Simulation summary

* Mg3In6Ga2 [I4/mmm]: r²SCAN absorption of a small sphere in water (400 to 700 nm) 7.3 μm²/μm³, absorption of a small sphere in water (700 to 1350 nm) 2.7 μm²/μm³
* TaNiP [P-62m]: r²SCAN net moment 0.00 μB/atom
* Mg2Cu [Fddd]: r²SCAN highest phonon energy 35 meV
* C4H6O4 [P2_1/c]: r2SCAN+rVV10 energy above hull 96 meV/atom, cohesive energy 4.76 eV/atom, density 1.74 g/cm³
* Mg5Pd4Cu [P4/mmm]: r²SCAN states at the Fermi level per eV per atom of its element (Pd 4d) 0.20, states at the Fermi level per eV per atom of its element (Cu 3d) 0.066
* Zr2N [P4_2/mnm], lattice parameters set to Ti2N values: r²SCAN mean distance to the nearest neighbour 2.040 Å, mean distance from the Zr site to its 3 nearest neighbours 2.076 Å
* Mo3B2 [P4/mbm]: r²SCAN vibrational free energy (50 K) 61 meV/atom, vibrational free energy (100 K) 60 meV/atom, vibrational free energy (200 K) 51 meV/atom, vibrational free energy (298 K) 35 meV/atom, vibrational free energy (600 K) -53 meV/atom, vibrational free energy (1000 K) -226 meV/atom
* non-crystalline O0.6La0.2Al0.2, germanium replacing lanthanum (GeLa), averaged over sites: r²SCAN (remark: the same calculation in HSE06 failed its lab check; a learned potential made the glass) transition level above valence band (+1/0) 2.86 eV, transition level above valence band (0/-1) 1.64 eV, transition level above valence band (+1/-1) 2.25 eV